formula & space group & functional & remark & result \\
\hline
MgHgSe2 & P-6m2 & PBE+D3(BJ) & - & unit cell volume (8 atoms) 234.1 Å³ \\
MgPd3In2 & P6/mmm & DFT (PBEsol) & - & unit cell volume 117.7 Å³; number of atoms in the cell 6; volume per atom 19.61 Å³ \\
Pb6S5Se & C2/m & DFT (PBEsol) & - & unit cell volume 627.9 Å³; number of formula units Z 2 \\
Mg3Sn2Se5 & R-3m & r2SCANh & - & unit cell volume (hexagonal axes) 700.3 Å³; number of atoms in the cell 30 \\
B2 MgAg & Pm-3m & DFT (PBE) & - & unit cell volume (Z = 1) 37.05 Å³ \\
NbCrCo2 & P3m1 & r2SCAN meta-GGA & - & unit cell volume 157.0 Å³; number of formula units Z 3 \\
Ga3In2AsSb4 & Cm & PET-OMat-S (machine-learned potential) & - & unit cell volume 622.3 Å³; number of formula units Z 2; volume per atom 31.11 Å³ \\
TaTiMoP3 & P3m1 & DFT (PBE) & - & unit cell volume 91.60 Å³; number of formula units Z 1; volume per atom 15.27 Å³ \\
W4NbMoGe4Si8 & Amm2 & rSCAN & - & unit cell volume (36 atoms) 508.7 Å³ \\
Ta3TiC2 & P-3m1 & GAM & - & unit cell volume (12 atoms) 160.7 Å³ \\
Ag2Au3Bi & R32 & DFT (PBE) & - & unit cell volume (hexagonal axes) 363.1 Å³; number of atoms in the cell 18 \\
Sc2CoCuSn2 & P3m1 & r2SCAN meta-GGA & - & unit cell volume (Z = 1) 113.5 Å³ \\
MoTaNb2W4 & C2/m & PET-OMat-S (machine-learned potential) & - & unit cell volume (Z = 2) 268.6 Å³ \\
NbW4GeSi9 & I4mm & MACE-MPA-0 (machine-learned potential) & - & unit cell volume (30 atoms) 416.3 Å³ \\
YPt2Zn & I4/mmm & r2SCAN meta-GGA & - & unit cell volume (Z = 2) 139.5 Å³; volume per atom 17.44 Å³ \\
gallium vanadate (GaVO4) & P-421m & SevenNet-0 (machine-learned potential) & - & unit cell volume 126.3 Å³; number of atoms in the cell 12 \\
Mg4SeTe3 & R3m & DFT (PBEsol) & - & unit cell volume (hexagonal axes) 755.4 Å³; number of formula units Z 3; volume per atom 31.48 Å³ \\
MgVO2 & C2/m & r2SCAN+U & - & unit cell volume 465.6 Å³; number of atoms in the cell 48 \\
InGaAsSb & P2221 & r2SCAN meta-GGA & - & unit cell volume 229.7 Å³; number of formula units Z 2; volume per atom 28.71 Å³ \\
β-manganese dioxide & - & CHGNet 0.3.0 (machine-learned potential) & not the ground state & unit cell volume 58.69 Å³; number of formula units Z 2; volume per atom 9.781 Å³ \\
Ga2Sn2S5 & Pna21 & r2SCAN+D4 & - & unit cell volume 861.1 Å³; number of atoms in the cell 36 \\
ferroelectric sodium nitrite & - & GAM & - & unit cell volume 110.4 Å³; number of atoms in the cell 8 \\
Cu3Sn & P63/mmc & PET-OMat-S (machine-learned potential) & - & unit cell volume (8 atoms) 116.0 Å³; volume per atom 14.50 Å³ \\
K4NiPdTe4 & C2/m & r2SCAN meta-GGA & - & unit cell volume 641.8 Å³; number of atoms in the cell 20; volume per atom 32.09 Å³ \\